Computed values

crystal  symmetry  functional  result
Zn3TeS2  Cc  DFT (r2SCAN)  unit cell volume 534.7 Å³; number of atoms in the cell 24
ZrPtS4  P2/m  rev-vdW-DF2  unit cell volume 122.0 Å³; number of formula units Z 1; volume per atom 20.33 Å³
Na3SeH  Pm-3m  DFT (PBEsol)  unit cell volume (Z = 1) 91.14 Å³
HfZrN2F2  P-4m2  SevenNet-l3i5 (machine-learned potential)  unit cell volume 68.76 Å³; number of formula units Z 1
AuBe  P213  PET-MAD-S 1.6 (machine-learned potential)  unit cell volume 103.8 Å³; number of atoms in the cell 8
Zn2SSe  P-4m2  Stillinger-Weber (force field)  unit cell volume 85.91 Å³; number of formula units Z 1
TaTcIrAl  F-43m  DFT (r2SCAN)  unit cell volume (Z = 4) 237.9 Å³
VTaC2  P-6  DFT-LDA  unit cell volume (12 atoms) 125.7 Å³